Formula; Space group; Case; Theory; Remark; Result; expt.
SrCu2AsF8; P-1; -; HSE06; -; net magnetization 0.1 μB per atom; -
NiAuIn4; P4/mmm; -; r²SCAN; -; "cell length a 4.430 angstrom; c 6.568 angstrom; density 9.209 g cm⁻³; nearest-neighbor distance averaged over all atoms 2.706 angstrom"; -
V3Cr2Pd; P4/mmm; -; r²SCAN; -; "electric field gradient Vzz at Cr 1.57 ×10²¹ V/m²; EFG asymmetry parameter η at the Cr site 0.00; abs(CQ) for Cr 5.69 MHz; highest NQR transition frequency for Cr 2.84 MHz; electric field gradient Vzz at Pd -4.78 ×10²¹ V/m²; EFG asymmetry parameter η at the Pd site 0.00"; -
Rb2LiLa(BO3)2; P21/c; at T = 300 K; r²SCAN; -; "lattice thermal conductivity along the a axis 0.87 W/(m·K); b-axis lattice thermal conductivity 0.96 W/(m·K); κph ∥ c 1.1 W/(m·K)"; -
Rb5AuH4; C2/m; -; r2SCAN+rVV10; -; "electron effective mass along [010] 0.28 m_0; electron effective mass me* at 19° to [101] 0.71 m_0; conduction-band effective mass along the [10−1] axis 0.90 m_0"; -
MgHgCd2Se4; I-42m; vacant Cd site, at the allowed chemical potentials that minimize its formation energy; r2SCAN+rVV10 with HSE06 band edges; further charges may be stable; defect formation enthalpy with the Fermi energy at midgap 1.83 eV; -
SiC; P3m1; uniaxial strain ∥ [1-100]: +2%; mBJ; -; "directionally averaged hole effective mass (harmonic mean) 0.637 m_0; median energy of optical excitations 8.324 eV"; unstrained SiC (α, P63mc): hole mass 1 m_e (weighted average)
Cs2MgZn3F12; R-3m; -; r²SCAN; -; "spontaneous magnetization 0.085 T; Fermi-level spin polarization -100 %"; -